Computed values

Zr2IrAu (P4/mmm) was studied in r2SCAN, where its magnetic polarization J equals 0.071 T and its spin polarization at the Fermi level equals 4 %.

CsCaTiBr6 (C2) was studied in r²SCAN+U+rVV10, where its magnetic polarization J equals 0.034 T.

Within r2SCAN, Rh3Sn (I4/mmm) is found to have a magnetic polarization J of 0.17 T and a spin polarization at the Fermi level of 52 %.

Within r2SCAN, TiV2Pd (Ama2) is found to have a magnetic polarization J of 0.004 T and a spin polarization at the Fermi level of 9 %.